First-principles data

[r²SCAN] As₂Co [Pnnm, No. 58]: elastic constant (C44) = 77.3 GPa, elastic constant (C55) = 134 GPa, elastic constant (C66) = 145 GPa
[r²SCAN] As₂GaNi₇ [I4/mmm, No. 139]: elastic constant (C11) = 244 GPa, elastic constant (C12) = 138 GPa, elastic constant (C13) = 160 GPa, elastic constant (C33) = 229 GPa, elastic constant (C44) = 99.7 GPa, elastic constant (C66) = 88.7 GPa
[r²SCAN] Al₃Mo₂Ti₄ [C2/m, No. 12]: elastic constant (C46) = 14.8 GPa
[r2SCAN+rVV10] C₁₃H₁₁BrO₂ [P2₁, No. 4]: elastic constant (C11) = 23.2 GPa, elastic constant (C12) = 6.2 GPa, elastic constant (C13) = 12.8 GPa, elastic constant (C22) = 18.6 GPa, elastic constant (C23) = 6.7 GPa, elastic constant (C33) = 37.5 GPa
[r²SCAN] Y8Sn5Ge [I-4]: elastic constant (C11) = 138 GPa, elastic constant (C12) = 29.6 GPa, elastic constant (C13) = 29.0 GPa, elastic constant (C33) = 130 GPa, elastic constant (C44) = 30.1 GPa, elastic constant (C66) = 34.7 GPa
[r2SCAN+rVV10] Ba₄I₆O [P6₃mc, No. 186]: elastic constant (C11) = 44.3 GPa, elastic constant (C12) = 18.8 GPa, elastic constant (C13) = 17.8 GPa, elastic constant (C33) = 36.6 GPa, elastic constant (C44) = 10.7 GPa
[r²SCAN] Pd4Te [Fdd2]: elastic constant (C11) = 166 GPa, elastic constant (C12) = 119 GPa, elastic constant (C13) = 114 GPa, elastic constant (C22) = 210 GPa, elastic constant (C23) = 141 GPa, elastic constant (C33) = 141 GPa
[r²SCAN] Ni2Rh7Ir2 [P-1]: elastic constant (C44) = 154 GPa, elastic constant (C55) = 134 GPa, elastic constant (C66) = 151 GPa, elastic constant (C14) = -7.5 GPa, elastic constant (C15) = -36.0 GPa, elastic constant (C16) = -15.9 GPa
[r2SCAN+U] CsMnGa₂(PO₄)₃·2H₂O [C2/c, No. 15]: elastic constant (C11) = 126 GPa, elastic constant (C12) = 50.7 GPa, elastic constant (C13) = 50.0 GPa, elastic constant (C22) = 130 GPa, elastic constant (C23) = 64.2 GPa, elastic constant (C33) = 130 GPa
[r²SCAN] AgAuPd₆ [C2/m, No. 12]: elastic constant (C46) = -1.0 GPa
[r²SCAN] CuO₄Se [Pnma, No. 62]: elastic constant (C44) = 28.7 GPa, elastic constant (C55) = 36.1 GPa, elastic constant (C66) = 27.1 GPa
[r²SCAN] C₃Ho₂Mo₂ [C2/m, No. 12]: elastic constant (C44) = 106 GPa, elastic constant (C55) = 113 GPa, elastic constant (C66) = 119 GPa, elastic constant (C15) = 25.7 GPa, elastic constant (C25) = 3.3 GPa, elastic constant (C35) = 52.4 GPa
[r²SCAN] Li₃Na₅S₈Ti₂ [C2/c, No. 15]: elastic constant (C46) = 1.6 GPa
[r²SCAN] AuBaGaIn₂ [Imm2, No. 44]: elastic constant (C44) = 24.5 GPa, elastic constant (C55) = 30.3 GPa, elastic constant (C66) = 22.4 GPa
[r²SCAN] NdSnZn [P6₃/mmc, No. 194]: elastic constant (C11) = 145 GPa, elastic constant (C12) = 40.6 GPa, elastic constant (C13) = 43.6 GPa, elastic constant (C33) = 82.9 GPa, elastic constant (C44) = 57.6 GPa
[r²SCAN] La4Pd5Au2 [P2/m]: elastic constant (C46) = 1.8 GPa